DFT results

Within r2SCAN, Gd2 Hf1 O5 in Pnma is found to have a bulk elastic modulus of 129 GPa.
Br2 Cl6 Ga2 Mg1 in P$\bar{3}$ was studied in r2SCAN+rVV10, where its average Bader volume of Mg equals 5.6 Å3, its average Bader volume of Ga equals 11.6 Å3, its average Bader volume of Br equals 42.1 Å3 and its average Bader volume of Cl equals 30.3 Å3.
Within HSE06, a randomly mixed alloy of In$_{5.25}$Ga$_{1.75}$Te$_{10}$ in R32 is found to have a bandgap to the lowest conduction state at the zone-edge wave vector (0.5, 0, 0.5) of 1.78 eV and an energy gap E$_g$ from the VBM to the CB valley at k ≈ (0, 0.6, 0.48) of 1.84 eV.
Within r2SCAN, B2 Se4 Sr1 in Cc is found to have an average longitudinal optical (LO) phonon energy of 16 meV.